Simulation summary

CaMgTi2O6 [R3]; r2SCAN (remark: signs depend on the cell's orientation); Pockels coefficient (r33) 1.31 pm/V; Pockels coefficient (r11) 0.76 pm/V; Pockels coefficient (r13) -0.66 pm/V; Pockels coefficient (r51) 0.63 pm/V; Pockels coefficient (r41) 0.43 pm/V; Pockels coefficient (r22) 0.22 pm/V
Ag2Al2SeS3 [C2]; r2SCAN (remark: signs depend on the cell's orientation); Pockels coefficient (r32) 1.66 pm/V; Pockels coefficient (r43) 1.53 pm/V; Pockels coefficient (r12) -1.29 pm/V; Pockels coefficient (r52) 1.19 pm/V; Pockels coefficient (r41) 1.10 pm/V; Pockels coefficient (r61) -1.08 pm/V
K3VO2(SO4)2 [P21]; r2SCAN (remark: signs depend on the cell's orientation); Pockels coefficient (r22) -2.76 pm/V; Pockels coefficient (r32) 0.49 pm/V; Pockels coefficient (r41) 0.37 pm/V; Pockels coefficient (r63) -0.36 pm/V; Pockels coefficient (r43) 0.32 pm/V; Pockels coefficient (r52) -0.28 pm/V
KBiP2Se6 [P21]; r2SCAN and r2SCAN+rVV10 (remark: signs depend on the cell's orientation); Pockels coefficient (r22) -27.4 pm/V; Pockels coefficient (r12) -8.13 pm/V; Pockels coefficient (r61) -7.23 pm/V; Pockels coefficient (r52) 6.45 pm/V; Pockels coefficient (r41) 2.49 pm/V; Pockels coefficient (r43) 0.52 pm/V
GaAlO3 [Pna21]; r2SCAN (remark: signs depend on the cell's orientation); Pockels coefficient (r51) -0.58 pm/V; Pockels coefficient (r23) 0.40 pm/V; Pockels coefficient (r33) -0.28 pm/V; Pockels coefficient (r42) -0.11 pm/V; Pockels coefficient (r13) -0.01 pm/V
ZnCl2 [Pna21]; r2SCAN and r2SCAN+rVV10 (remark: signs depend on the cell's orientation); Pockels coefficient (r33) -2.39 pm/V; Pockels coefficient (r23) 1.65 pm/V; Pockels coefficient (r51) 1.54 pm/V; Pockels coefficient (r13) 1.30 pm/V; Pockels coefficient (r42) 0.83 pm/V
Tl3AsS3 [R3m]; r2SCAN and r2SCAN+rVV10 (remark: signs depend on the cell's orientation); Pockels coefficient (r51) 3.93 pm/V; Pockels coefficient (r13) 2.13 pm/V; Pockels coefficient (r33) 1.81 pm/V; Pockels coefficient (r22) -0.44 pm/V
KYP4O12 (potassium yttrium polyphosphate) [P21]; r2SCAN (remark: signs depend on the cell's orientation); Pockels coefficient (r43) -0.74 pm/V; Pockels coefficient (r32) -0.61 pm/V; Pockels coefficient (r22) -0.38 pm/V; Pockels coefficient (r41) 0.16 pm/V; Pockels coefficient (r12) -0.16 pm/V; Pockels coefficient (r52) 0.11 pm/V
BaAl4Se7 [Pc]; r2SCAN and r2SCAN+rVV10 (remark: signs depend on the cell's orientation); Pockels coefficient (r31) -1.17 pm/V; Pockels coefficient (r11) 1.10 pm/V; Pockels coefficient (r21) -0.84 pm/V; Pockels coefficient (r62) -0.83 pm/V
KNO2 (potassium nitrite) [Cm]; r2SCAN (remark: signs depend on the cell's orientation); Pockels coefficient (r53) 0.50 pm/V; Pockels coefficient (r31) 0.42 pm/V; Pockels coefficient (r33) -0.42 pm/V; Pockels coefficient (r51) 0.29 pm/V
HfSnSi2O7 [C2]; r2SCAN (remark: signs depend on the cell's orientation); Pockels coefficient (r41) 11.7 pm/V; Pockels coefficient (r61) -9.80 pm/V; Pockels coefficient (r22) -5.91 pm/V; Pockels coefficient (r43) -2.44 pm/V; Pockels coefficient (r32) -2.32 pm/V; Pockels coefficient (r12) -2.29 pm/V
Ba4Ti3O10 [Fmm2]; r2SCAN (remark: signs depend on the cell's orientation); Pockels coefficient (r33) -21.9 pm/V; Pockels coefficient (r51) -14.2 pm/V; Pockels coefficient (r13) -10.2 pm/V; Pockels coefficient (r42) -9.21 pm/V; Pockels coefficient (r23) -8.30 pm/V
GaPSe3S [P1]; r2SCAN and r2SCAN+rVV10 (remark: signs depend on the cell's orientation); Pockels coefficient (r42) -1.97 pm/V; Pockels coefficient (r11) -1.49 pm/V; Pockels coefficient (r22) -1.35 pm/V; Pockels coefficient (r31) -1.23 pm/V; Pockels coefficient (r53) -1.18 pm/V; Pockels coefficient (r12) 0.94 pm/V
Al17O21N3 [P1]; r2SCAN (remark: signs depend on the cell's orientation); Pockels coefficient (r31) -0.09 pm/V; Pockels coefficient (r53) -0.08 pm/V; Pockels coefficient (r22) -0.07 pm/V; Pockels coefficient (r62) 0.05 pm/V; Pockels coefficient (r43) 0.03 pm/V; Pockels coefficient (r11) -0.02 pm/V
BaSrSi4O4N4 [P1]; r2SCAN (remark: signs depend on the cell's orientation); Pockels coefficient (r53) -0.68 pm/V; Pockels coefficient (r62) 0.65 pm/V; Pockels coefficient (r21) 0.42 pm/V; Pockels coefficient (r31) -0.39 pm/V; Pockels coefficient (r51) 0.38 pm/V; Pockels coefficient (r13) 0.37 pm/V
PtSi3P2 [P1]; r2SCAN (remark: signs depend on the cell's orientation); Pockels coefficient (r12) 1.37 pm/V; Pockels coefficient (r61) 1.14 pm/V; Pockels coefficient (r21) 0.77 pm/V; Pockels coefficient (r41) -0.55 pm/V; Pockels coefficient (r52) -0.53 pm/V; Pockels coefficient (r62) 0.51 pm/V
Li2CaHfF8 [I-4]; r2SCAN (remark: signs depend on the cell's orientation); Pockels coefficient (r51) 0.78 pm/V; Pockels coefficient (r13) 0.32 pm/V; Pockels coefficient (r63) 0.24 pm/V; Pockels coefficient (r41) -0.16 pm/V
WMo3S8 [P-6m2]; r2SCAN and r2SCAN+rVV10 (remark: signs depend on the cell's orientation); Pockels coefficient (r22) 0.08 pm/V